Simulation summary

monoclinic AgSn$_{2}$Sb$_{3}$ in Cc, monoclinic, neutral Sn vacancy (site 1 of 2), 36 atoms/cell by SG4 (remark: doubtful: a label or description may not fit the structure that was computed) => DOS within ~0.4 eV of E$_{F}$ 0.251 states/eV per atom